Crystal	Space group	Theory	Remark	Result
orthorhombic BeF₄Pb	Cmcm	HSE06+D3	-	net moment 0.00 μB/formula unit
orthorhombic Na₂Sb₂SrZn	Pmc2₁	r²SCAN+rVV10	-	magnetic moment 0.00 μB/formula unit
orthorhombic Co₂Ga₈Mn	Cmmm	HSE	other calculations of this phase find no net moment	magnetic moment 3.90 μB per formula unit
K6HgTe4	P63mc	r²SCAN+rVV10	-	magnetic moment 0.00 μB/formula unit
cubic BRu₆Ta₂	Fm3̄m	r²SCAN	-	magnetic moment 0.00 μB per formula unit
Cs2BiSbO4	C2	r²SCAN+rVV10	-	total magnetic moment 0.00 μB/formula unit
fluorite-type CoSi₂	-	r²SCAN	-	magnetic moment per formula unit 0.00 μB
triclinic Al₃H₄NiO₈	P1̄	r²SCAN	-	magnetic moment 1.00 μB per formula unit
tetragonal CdLi₂Se₄Si	P4̄2₁m	r²SCAN	-	total magnetic moment 0.00 μB/formula unit
orthorhombic GaPd₂U	Pnma	r²SCAN	-	magnetic moment 0.00 μB/formula unit
orthorhombic Cs₂HgO₇Ta₂	Imm2	r²SCAN	-	magnetic moment 0.00 μB/formula unit
tetragonal B₂C₂Sr	I4/mcm	r²SCAN	-	net magnetic moment 0.00 μB per formula unit